* tetragonal Au3GeSb2 (space group I4/mmm, no. 139): DFT-r2SCAN L* (CIELAB colour) 92, colour parameter a* 1, CIELAB b* (+ yellow, − blue) 0.00, C*ab 1
* hexagonal Ni6TiP4 (space group P-6m2, no. 187): DFT-PBEsol V/N 11 Å3/atom
* cubic TlPtZrLi (space group F-43m, no. 216): DFT-PBEsol frequency of the lowest Γ-point optical mode (negative values denote imaginary frequencies) 129.5 cm-1, directionally averaged lattice thermal conductivity κL at room temperature 5.950 W/(m K), average lattice thermal conductivity of the isotopically pure crystal at room temperature 6.024 W/(m K)
* monoclinic Cu5Lu3Tl2S8 (space group Cm, no. 8): DFT-r2SCAN dNN(Cu–S) 2.24 Å, dNN(Lu–S) 2.60 Å, dNN(Tl–Cu) 2.86 Å, dNN(Tl–S) 3.03 Å
* tetragonal Rh2WTi3 (space group P4/mmm, no. 123): DFT-r2SCAN calculated Eg 0.0 eV
* CdAg2Zn (space group C2/m): r²SCAN+SOC D(E) averaged from about 0.4 eV below to about 0.4 eV above EF 0.243 states/eV per atom
* SrCa2Te3 (space group Immm): r²SCAN+rVV10 and r²SCAN Fröhlich electron-phonon coupling parameter for holes 1.38, polaron binding energy for holes 35 meV, hole polaron effective mass 0.69 m_0, averaged LO-phonon energy ELO 25 meV
* MgZn2-type Mg2Yb: DFT-r2SCAN shear modulus 23.3 GPa, Young's modulus of elasticity 57.0 GPa, Poisson ratio (ν) 0.22, mass per unit volume 4.57 g/cc, bulk modulus −V(∂P/∂V) 34.2 GPa, elastic anisotropy index Aᵁ 0.10